DFT results

[DFT (r2SCAN)] orthorhombic RuRhPt in Imm2, No. 44: V_zz at the Ru nucleus = -1.11 ×10²¹ V/m², unsigned quadrupole coupling constant (QCC) of Ru = 12.4 MHz, max. NQR freq. (Ru) = 3.58 MHz, V_zz at the Rh nucleus = -0.55 ×10²¹ V/m²
[r2SCAN+rVV10] rhombohedral Ge2Se3 in R-3m, No. 166: E_form = -0.20 eV atom⁻¹
[r2SCAN shifted to the HSE06 gap] NaGaSiS4 in Cmcm: refractive index extrapolated to infinite wavelength = 2.12, high-frequency relative permittivity = 4.48, refractive index n (λ = 589 nm) = 2.19, Δn (long-wavelength limit) = 0.137, refractive-index anisotropy at 589 nm = 0.156, V_d = 22
[DFT (PBEsol)] rhombohedral SbI3 in R-3: lattice constant a = 7.429 Å, cell parameter along the c axis = 20.685 Å; vs expt.: a = 7.48 Å (BiI3 type)
[r2SCAN+rVV10] tiemannite (mercury(II) selenide), (100) face, top layer half a layer of Hg, then Se: out-of-plane displacement of outer mercury atoms (positive away from the slab centre) = -1.32 Å
[DFT (r2SCAN)] tetragonal V2Mo(213) slab in I4/mmm, No. 139: surface energy per unit area = 3.02 J m⁻²
[r2SCAN+U] monoclinic Co5Mn3O16 in Cm, No. 8: distance to the convex hull = 150 meV per atom, density = 5.15 g/cc
[DFT (r2SCAN)] Mg3(BO3)F3 in P63/m: bulk elastic modulus = 117 GPa
[DFT (r2SCAN)] zinc-blende InP in F-43m, C on P's site next to Si on In's site: lowest energy found relative to the nearest-neighbour configuration for defects 4.9 Å apart in charge state 0 = 0.27 eV
[DFT (r2SCAN)] hexagonal Zr2Zn2InGa in P-6m2, No. 187: 4d-projected electron count per Zr site in the occupied bands = 3.3, Zr 4d-band center vs. E_F (occupied states) = -1.99 eV, 3d-projected electron count per Zn site in the occupied bands = 9.9, Zn 3d-band center vs. E_F (occupied states) = -7.69 eV, 5s-projected electron count per In site in the occupied bands = 1.2, In 5s-band center vs. E_F (occupied states) = -6.70 eV
[PET-MAD-S 1.6+D3(BJ) (machine-learned potential)] tetragonal NaHgSbS4 in I-4, No. 82: mean atomic volume = 28.4 Å^3/atom
[hybrid DFT (HSE06)] monoclinic KYSe2 in C2/m, No. 12: calculated E_gap = 2.88 eV
[DFT (r2SCAN)] tetragonal HfRu2RhB in P4/mmm, No. 123: E_form = -0.63 eV atom⁻¹
[HSE06+SOC] MgCd2Te3 in Cc, electrons: S at carrier concentration 1e+18 cm⁻³ and T = 300 K = -241 μV K⁻¹, S at carrier concentration 1e+19 cm⁻³ and T = 300 K = -87 μV K⁻¹, S at carrier concentration 1e+20 cm⁻³ and T = 300 K = -23 μV K⁻¹
[r2SCAN+U] triclinic Zn2V3O8 in P1, No. 1, at 300 K: force from third-order IFCs as % of that from second-order IFCs at classical thermal displacements = 16, four-phonon scattering as a percentage of all scattering of heat-carrying phonons = 8, percentage of lattice thermal conductivity from wave-like tunnelling = 6
[BEEF-vdW] monoclinic Ga2Al3As5 in C2, No. 5: calculated E_gap = 1.12 eV
[DFT (r2SCAN)] orthorhombic Nb (columbium) in Fddd, No. 70: λ_dip (reflectance) = 430 nm, reflectivity at the dip = 57 %
[r2SCAN+rVV10] CsCeAgSe3 in P21/m: valence-band separation E_v1 − E_v2 = 0.33 eV
[r2SCAN+SOC] tetragonal Ba2Bi2O5 in P4/mmm, No. 123, electron transport (remark: The undoped crystal's own electrons and holes change the coefficient by 10 μV/K or more up to 10²⁰ per cm³ at 300 K, up to 10²⁰ at 600 K and up to 10²¹ at 900 K, and the second set's often at heavier doping and lower temperature too. Those values hang on the overlap, and on giving electrons and holes the same relaxation time. r2SCAN can close a real gap. HSE06 gives these bands no gap): S at carrier concentration 1e+18 cm⁻³ and T = 900 K = -33 μV K⁻¹, S at carrier concentration 1e+19 cm⁻³ and T = 900 K = -34 μV K⁻¹, S at carrier concentration 1e+20 cm⁻³ and T = 900 K = -38 μV K⁻¹, S at carrier concentration 1e+21 cm⁻³ and T = 900 K = -46 μV K⁻¹
[DFT (r2SCAN)] orthorhombic Cu5ZnSi in Cmcm, No. 63: optical absorption per unit volume of a small spherical particle in water between 400 and 700 nm = 17 μm²/μm³, optical absorption per unit volume of a small spherical particle in water between 700 and 1350 nm = 4.2 μm²/μm³
[r2SCAN+rVV10] tetragonal K2AtF in P4/nmm, No. 129: in-plane electron effective mass m*_ab = 0.32 m0, electron effective mass along c = 0.42 m0
[DFT (r2SCAN)] trigonal Y2O2(CN2) (yttrium oxide carbodiimide) in P-3m1, No. 164: ε(0) = 11.0
[r2SCAN+rVV10] α2-Ti3Al(10-10)/cubic KCl(100) interface (remark: this method failed a lab check: work of separation): work of interfacial separation = 0.811 J m⁻²
[DFT (PBEsol)] YScCO in R-3m: lowest zone-centre optic mode frequency (negative when imaginary) = -66.59 1/cm